DFT results

Task: estimate the MACE-MPA-0 (machine-learned potential) result for delta-TaNi3.
Answer: cell volume 98.92 Å³ and number of formula units Z 2

Task: estimate the HSE06 result for YNi4Ge (No. 65).
Answer: unit cell volume (12 atoms) 165.2 Å³ and volume per atom 13.76 Å³

Task: estimate the r2SCAN result for Nb6MnMg (No. 200).
Answer: cell volume (Z = 1) 137.2 Å³

Task: estimate the HSE06 result for CaCu2Zn2 (I4/mmm).
Answer: unit cell volume (Z = 2) 182.3 Å³ and volume per atom 18.23 Å³

Task: estimate the optB88-vdW result for ordered Sc0.4In0.4Al0.2N (No. 166).
Answer: cell volume V (hexagonal axes) 349.3 Å³ and number of atoms in the cell 30

Task: estimate the r2SCAN result for BeHgGe2As4 (No. 39).
Answer: conventional cell volume 721.6 Å³, number of atoms in the cell 32 and volume per atom 22.55 Å³

Task: estimate the PET-MAD-S 1.6+D3(BJ) (machine-learned potential) result for Na2LiAs (No. 194).
Answer: unit cell volume (Z = 2) 166.1 Å³

Task: estimate the HSE06 result for Zn3Sn2SiP6 (No. 5).
Answer: cell volume V 513.0 Å³, number of formula units Z 2 and volume per atom 21.37 Å³